DFT results

| formula | space group | case | functional | remark | γ [mJ/(mol K²)] |
|---|---|---|---|---|---|
| NbTa3Zr2N2 | P4mm | (001) in-plane biaxial strain of -0.8% | PBEsol+DMFT | - | 10.896 |
| CoY | Cmcm | - | PBEsol+DMFT | - | 6.370 |
| ScCoP | Pnma | (010) surface, 5.6 Å film | PBEsol+DMFT | - | 4.977 |
| TiTa3 | P4/nmm | on the lattice of TiV3 | PBEsol+DMFT | - | 12.716 |
| Ni3CoGe2 | P4mm | - | PBEsol+DMFT | - | 12.114 |
| WRu3Co2 | P-6m2 | - | PBEsol+DMFT | - | 43.458 |
| Al2Co2RhRuTi2 | P-4m2 | - | PBEsol+DMFT | - | 13.920 |
| Rh2CoFeAs4 | Cc | - | PBEsol+DMFT | - | 14.672 |
| WNbCSi | Pmm2 | - | PBEsol+DMFT | - | 4.424 |
| fluorite-type FeSi2 | - | (110)-oriented surface, 5.7 Å thick film | PBEsol+DMFT | - | 6.063 |
| VHf2SSe5 | Cm | on the lattice of VPt2SSe5 | PBEsol+DMFT | - | 31.572 |
| CoGe2 | Fm-3m | - | PBEsol+DMFT | - | 3.504 |
| ScTiAg4 | P4/mmm | - | PBEsol+DMFT | - | 18.918 |
| PdSb2 | Pnnm | - | PBEsol+DMFT | - | 3.243 |
| Nb2HfSi2 | P4/mbm | (100)-oriented surface, 3.4 Å thick film | PBEsol+DMFT | - | 23.330 |
| Cu12PtCo | R-3 | - | PBEsol+DMFT | not the ground state | 34.15 |
| Rh2PtNi5 | I4/mmm | - | PBEsol+DMFT | - | 70.816 |
| Al5AuMoW | Pmm2 | - | PBEsol+DMFT | - | 2.200 |
| L12 Co3Ti | Pm-3m | (311)-oriented surface, 4.3 Å thick film | PBEsol+DMFT | - | 48.32 |
| Ti5AgCo4 | P4/mmm | - | PBEsol+DMFT | - | 49.95 |
| SrNi2P2 | I4/mmm | (100) surface, 7.8 Å film | PBEsol+DMFT | - | 8.535 |
| FeMn3Lu2 | R-3m | - | PBEsol+DMFT | - | 47.916 |
| YRuAl | P-62m | - | PBEsol+DMFT | - | 4.293 |
| Ni5Si | P-62m | - | PBEsol+DMFT | - | 21.186 |